crystal & space group & case & functional & remark & result \\
\hline
K₂NaBP₂ & C2/m & hole-type charge carriers & r²SCAN+SOC & - & S at carrier concentration 1e+18 cm⁻³ and T = 300 K 617 μV K⁻¹; S at carrier concentration 1e+19 cm⁻³ and T = 300 K 419 μV K⁻¹; S at carrier concentration 1e+20 cm⁻³ and T = 300 K 229 μV K⁻¹; S at carrier concentration 1e+21 cm⁻³ and T = 300 K 60 μV K⁻¹ \\
AcTe₂ & P4/nmm & - & r²SCAN+rVV10 & - & volume 34 A^3/atom \\
SmCoC2 & Amm2 & - & r²SCAN & - & shear modulus of elasticity 97.5 GPa; E-modulus 246 GPa; Poisson ratio 0.26; D_calc 7.72 g/cm^3; incompressibility K 168 GPa; universal anisotropic index 0.35 \\
FeCo2PtN & P4/mmm & - & PBEsol & - & average DOS within approximately ±0.2 eV of the Fermi level 0.834 states/eV per atom; spin polarization near the Fermi level -58.75 %; polycrystalline shear modulus in the Voigt-Reuss-Hill approximation 122.2 GPa; Young's modulus E in the Hill approximation 316.9 GPa; elastic stiffness c11 463.2 GPa; elastic stiffness c12 174.8 GPa \\
SrCuCrS₃ & P2₁/m & - & r²SCAN & - & vibrational free energy F_vib at T = 50 K 37 meV per atom; vibrational free energy F_vib at T = 100 K 34 meV per atom; vibrational free energy F_vib at T = 200 K 18 meV per atom; vibrational free energy F_vib at T = 298 K -8 meV per atom; vibrational free energy F_vib at T = 600 K -130 meV per atom; vibrational free energy F_vib at T = 1000 K -351 meV per atom \\
scandium(III) selenide & Fddd & - & r²SCAN & - & high-frequency relative permittivity 8.39; lattice contribution to the static dielectric constant 13.0; n 2.90; refractive index anisotropy (Δn) 0.044; reflectance R (hν < Eg) 0.237; αe 20.6 Å³ per formula unit \\
Ba4Ti3O10 & Fmm2 & electrons & HSE06+SOC & - & (PF/τ)_max (300 K) 8.6 ×10¹⁰ W/(m K² s); (PF/τ)_max (600 K) 18 ×10¹⁰ W/(m K² s); (PF/τ)_max (900 K) 37 ×10¹⁰ W/(m K² s) \\
Cr₂V₄O₁₃ & P2₁/c & - & r²SCAN+U & - & linear pressure coefficient of Eg -31.8 meV/GPa; calculated band gap volume deformation potential 1.25 eV; calculated derivative of the smallest direct gap with respect to ln V 1.40 eV; logarithmic derivative of the magnetic moment with respect to volume 0.04; incompressibility K 39.5 GPa \\
NaP₃O₈ & C2/m & - & MACE-MPA-0 (machine-learned potential) & - & enthalpy of formation -2.2 eV per atom \\
BiScSe₃ & R3m & - & r²SCAN+rVV10 and r²SCAN & signs depend on the cell's orientation & piezoelectric stress coefficient e15 0.31 C/m2; piezoelectric stress coefficient e22 0.71 C/m2; piezoelectric stress coefficient e31 0.47 C/m2; piezoelectric stress coefficient e33 0.67 C/m2 \\
TaVAl2 & P4/mmm & - & r²SCAN & - & worst-axis resistivity scaling figure of merit ρ0 × λ 32.4 ×10⁻¹⁶ Ω m² \\
BaRh₂Ge₂ & I4/mmm & - & r²SCAN & - & 5d-projected local density of states at the Fermi level per eV per barium atom 0.17; 4d-projected local density of states at the Fermi level per eV per rhodium atom 0.20; 4s-projected local density of states at the Fermi level per eV per germanium atom 0.031; 4p-projected local density of states at the Fermi level per eV per germanium atom 0.20 \\